Compound, Space group, Method, Result
TiSSe, C2/m, PBE+D3(BJ), volume of the unit cell (12 atoms) 232.6 Å³
BaAs2, P21/m, hybrid DFT (HSE06), volume of the unit cell (6 atoms) 174.1 Å³
PbAlIrO6, P-31c, DFT (r2SCAN), volume of the unit cell 204.3 Å³; number of atoms in the cell 18
TaNiP, P-6m2, PET-OMat-S (machine-learned potential), volume of the unit cell (3 atoms) 40.52 Å³
K2MnCl6, Fm-3m, r²SCAN+U, volume of the unit cell (Z = 4) 915.8 Å³
ZrTi2TaN4, P4mm, DFT (r2SCAN), volume of the unit cell (8 atoms) 83.96 Å³
Pt2NiCuAl6, Amm2, PET-OMat-S (machine-learned potential), volume of the unit cell (Z = 2) 285.4 Å³; volume per atom 14.27 Å³
Ta3CN2, Amm2, DFT-PBE, volume of the unit cell (Z = 4) 279.0 Å³
gamma-TiCu, -, DFT-PBEsol, volume of the unit cell 55.20 Å³; number of formula units Z 2
PbF2, Fm-3m, DFT-PBE, volume of the unit cell 216.0 Å³; number of atoms in the cell 12
Ga2AlBAs4, P3m1, PET-OMat-S (machine-learned potential), volume of the unit cell (8 atoms) 170.0 Å³
ScInAl2O6, R3, DFT-PBEsol, volume of the unit cell (hexagonal axes) 299.7 Å³; number of atoms in the cell 30; volume per atom 9.990 Å³
Y4Pt, I-42d, DFT (r2SCAN), volume of the unit cell 613.0 Å³; number of formula units Z 4
antiperovskite Ti3TlC, -, DFT-PBEsol, volume of the unit cell 74.55 Å³; number of atoms in the cell 5
SrPd2Bi2, P21/m, r²SCAN+rVV10, volume of the unit cell 251.2 Å³; number of formula units Z 2; volume per atom 25.12 Å³
KSnS3, P-1, r²SCAN+D3(BJ)-ATM, volume of the unit cell 266.1 Å³; number of formula units Z 2
Ba2TiZrO6, Fm-3m, DFT-PBEsol, volume of the unit cell 544.6 Å³; number of formula units Z 4
rhombohedral CsGeCl3, R3m, DFT (r2SCAN), "volume of the unit cell (hexagonal axes, 15 atoms) 486.9 Å³"
Nb4Mo2Si3Ge, Immm, r²SCAN+D3(BJ), volume of the unit cell 612.6 Å³; number of formula units Z 4
Sr2PbZrO6, Fm-3m, DFT-PBEsol, volume of the unit cell 578.5 Å³; number of atoms in the cell 40
TiGe, F-43m, SevenNet-l3i5 (machine-learned potential), volume of the unit cell (8 atoms) 206.6 Å³; volume per atom 25.82 Å³
CaCd2PdPt, Cmcm, DFT (r2SCAN), volume of the unit cell 429.5 Å³; number of formula units Z 4
Sn2Te3, Pnma, hybrid DFT (HSE06), volume of the unit cell 673.6 Å³; number of atoms in the cell 20
CaPtGe, Imm2, DFT (r2SCAN), volume of the unit cell 237.3 Å³; number of atoms in the cell 12